Computed values

crystal & symmetry & functional & remark & result \\
\hline
InSnAsSe & P3m1, No. 156 & r2SCAN+rVV10 & - & n(As 4s) per atom summed over filled states 1.7; arsenic 4s band centre (filled states only, valence band top at zero) -10.67 eV; n(As 4p) per atom summed over filled states 3.5; arsenic 4p band centre (filled states only, valence band top at zero) -2.91 eV; n(Se 4p) per atom summed over filled states 4.5; selenium 4p band centre (filled states only, valence band top at zero) -3.59 eV \\
TaN (100) [Fm-3m]/GdInO3 (10-10) [P6_3cm] Schottky contact & - & r2SCAN+rVV10 with HSE06 band edges & this method failed a lab check: a barrier's change between two metals on one substrate; 4f levels left out & n-SBH 0.73 eV; p-SBH 2.81 eV \\
Mg2ZnGa9 & P4/mmm, No. 123 & r²SCAN & - & L* (CIELAB colour) 96; CIE 1976 a* coordinate 1; CIELAB b* 0.00; chroma (C*ab) 1 \\
Ca3ZrSi2O9 & P2_1/c, No. 14 & r2SCAN0 & - & calculated band gap 7.54 eV \\
Fe5Co6Ga & Cmmm, No. 65 & r²SCAN & - & formation energy from the elements -0.25 eV per atom \\
Ag2Au3Sn & Cmmm, No. 65 & r²SCAN & - & ε1 at 633 nm -16; Im(ε) at 633 nm 15 \\
Zr5Hg & P4/mmm, No. 123 & LDA & - & lowest q = 0 optical phonon frequency ν_opt (minus sign if imaginary) 51.93 cm^-1 \\
PtHBr & Ama2, No. 40 & r2SCAN+rVV10 & - & energy above the ground-state hull 25 meV/atom; cohesion energy 3.46 eV per atom; ρ_calc 8.58 g/cm^3; ΔEf with SOC -0.124 eV per atom \\
LaNi3Ga2 & P6/mmm & r²SCAN & - & Bader volume averaged over La sites 20.6 Å³; Bader volume averaged over Ni sites 14.2 Å³; Bader volume averaged over Ga sites 15.0 Å³ \\
InSb3N2As2 & P3m1, No. 156 & optB86b-vdW & doubtful: it relaxed to a cell whose proportions differ from the given one's by over 8% & calculated direct band gap 0.124 eV \\
C8H4BrN2OTl & P2_1/c, No. 14 & r2SCAN+rVV10 & - & energy above the ground-state hull 451 meV/atom; cohesion energy 5.07 eV per atom; ρ_calc 3.26 g/cm^3; ΔEf with SOC 0.079 eV per atom \\
GeSi2S6 & C2/c, No. 15 & r²SCAN & - & ε∞ 5.20; ionic contribution to the dielectric constant 2.70; RI 2.28; optical birefringence 0.139; sub-gap reflectivity R 0.152; optical polarizability 28.7 Å³ per formula unit \\